Computed values

r2SCAN with HSE06 band edges run on Ba2DySbO6 [Fm-3m], Mg dopant on a Dy site finished: number of unpaired electrons outside 4f shells in charge state +2 = 1, number of unpaired electrons outside 4f shells in charge state +1 = 0.00, number of unpaired electrons outside 4f shells in charge state 0 = 1, number of unpaired electrons outside 4f shells in charge state -1 = 0.00
r2SCAN with HSE06 band edges run on pyrochlore Tm2Ti2O7, antisite Tm on the Ti sublattice finished: number of unpaired electrons outside 4f shells in charge state +3 = 0.00, number of unpaired electrons outside 4f shells in charge state +2 = 1, number of unpaired electrons outside 4f shells in charge state -1 = 0.00
r2SCAN with HSE06 band edges run on TmAcWO6 [P312], antisite Tm on the Ac sublattice finished: number of unpaired electrons outside 4f shells in charge state +3 = 1, number of unpaired electrons outside 4f shells in charge state +2 = 0.00, number of unpaired electrons outside 4f shells in charge state +1 = 1, number of unpaired electrons outside 4f shells in charge state 0 = 0.00
r2SCAN with HSE06 band edges run on PKU-5 (Al4B6O15), Ho on Al's site, site 9b at 0.02 0.77 0.06 finished: number of unpaired electrons outside 4f shells in charge state +1 = 1, number of unpaired electrons outside 4f shells in charge state 0 = 0.00, number of unpaired electrons outside 4f shells in charge state -2 = 0.00, number of unpaired electrons outside 4f shells in charge state -4 = 0.00